DFT results

formula	space group	theory	remark	result
IrO6SbSr	P-31c, trigonal	r2SCAN meta-GGA	-	unit cell volume (Z = 2) 258.1 Å³
IrRh	Pmmn, orthorhombic	r2SCAN meta-GGA	-	unit cell volume (4 atoms) 55.79 Å³
rocksalt MgSe	Fm-3m, cubic	PET-OMat-S+D3(BJ) (machine-learned potential)	-	unit-cell volume (Z = 4) 159.6 Å³; volume per atom 19.95 Å³
AsF6NiRb	P3, trigonal	CHGNet 0.3.0 (machine-learned potential)	doubtful	volume of the conventional unit cell 162.0 Å³; number of atoms in the cell 9